Simulation summary

Compound, Space group, Method, Result
Tl₂Mo₂TeO₉, P2₁/c, r²SCAN+rVV10, magnetic moment 0.00 μB/formula unit
Sr5BeNb36O96, Pm, r2SCAN, total spin moment per formula unit 0.00 μB